beta-MnB / r2SCAN meta-GGA / shear modulus: 194.4 GPa / Young's modulus: 471 GPa
BaSrSiO4 (space group P212121) / r2SCAN meta-GGA / energy above competing phases: -15 meV/atom
ordered ZnS0.6Te0.4 (space group C2), -3% [010] uniaxial strain / DSH / theoretical band gap: 2.94 eV
TiTa6Nb2 (space group P-3m1) / r2SCAN meta-GGA / volume: 17.9 Å³ per atom
LuMo2Si2 (space group I4/mmm) / PET-OMat-S (machine-learned potential) / elastic constant C11: 136.9 GPa / elastic constant C12: 183.4 GPa / elastic constant C13: 117.0 GPa / elastic constant C33: 284.8 GPa / elastic constant C44: 35.81 GPa
La2TaRh3As4 (space group P-4m2) / r2SCAN meta-GGA / bulk modulus: 135 GPa
Co3CuIn4 (space group P3m1) / MS-B86bl / theoretical band gap: 0.00 eV
PdAu2Ga6 (space group Immm) / r2SCAN meta-GGA / elastic constant (C44): 25.0 GPa / elastic constant (C55): 12.3 GPa / elastic constant (C66): 26.6 GPa
TiNiCo6 (space group P4/mmm), ordering with P4/mmm symmetry, 67% of pairs unlike / N12 / density of states within about 0.4 eV of the Fermi level: 1.289 states/eV per atom / spin polarisation near the Fermi level: -54.01 % / largest spin moment on one atom: 1.291 μB
TiV5Al2C4 (space group P3m1) / r2SCAN+rVV10 / density of states within about 0.4 eV of the Fermi level: 0.424 states/eV per atom
CuAu-I ordered In0.5Ga0.5As (space group P-4m2), defect pair of a silicon dopant on a gallium site and an indium vacancy, alloy with ordered site occupancy / HSE06 hybrid DFT (remark: Si_Ga–v_In(+1) can rearrange into a lower defect; Si_Ga–v_In can rearrange into a lower defect; at or just beyond a band edge in HSE06) / transition level above valence band (+1/0): -0.08 eV / transition level below conduction band (+1/0): 0.71 eV
K4Mn3F10 (space group I4/mmm) / r2SCAN+U shifted to the HSE06 gap / refractive index at long wavelengths: 1.45 / electronic permittivity: 2.12 / refractive index at 589 nm: 1.46 / birefringence at long wavelengths: 0.001 / birefringence at 589 nm: 0.002 / Abbe number: 76